First-principles data

## rhombohedral La5Al9 (R-3m, no. 166)
DFT (r2SCAN) results
cell volume V (hexagonal axes): 991.6 Å³
number of formula units Z: 3

## TiVPt14 (Imm2)
DFT (PBEsol) results
cell volume V: 476.7 Å³
number of atoms in the cell: 32

## tetragonal AgZnBeAlSe4 (I-4, no. 82)
hybrid DFT (HSE06) results
cell volume V (16 atoms): 353.4 Å³

## tetragonal Ir5CoAl4 (P4/mmm, no. 123)
PET-OMat-S (machine-learned potential) results
cell volume V: 136.0 Å³
number of formula units Z: 1

## monoclinic Nb2CoAlS2 (Pm, no. 6)
DFT (PBE) results
cell volume V (Z = 1): 92.08 Å³

## hexagonal WSTe (P-6m2, no. 187)
rVV10 results
cell volume V: 133.5 Å³
number of atoms in the cell: 6

## Ta5NbN6 (I4/mmm)
DFT (PBEsol) results
cell volume V: 299.4 Å³
number of formula units Z: 2
volume per atom: 12.47 Å³

## CeOs4P12 (Im-3)
vdW-DF3-opt2 results
cell volume V (34 atoms): 531.4 Å³

## hexagonal Hf8Ti3Ta5Al12 (P6mm, no. 183)
DFT (r2SCAN) results
cell volume V: 494.2 Å³
number of atoms in the cell: 28

## monoclinic CaZr5C3 (P2_1/m, no. 11)
DFT (r2SCAN) results
cell volume V: 1360 Å³
number of formula units Z: 8

## rhombohedral BiGa3Te6 (R3m, no. 160)
r²SCAN+rVV10 results
cell volume V (hexagonal axes): 860.9 Å³
number of formula units Z: 3

## hexagonal ScV2 (P6/mmm, no. 191)
DFT (r2SCAN) results
cell volume V: 49.12 Å³
number of formula units Z: 1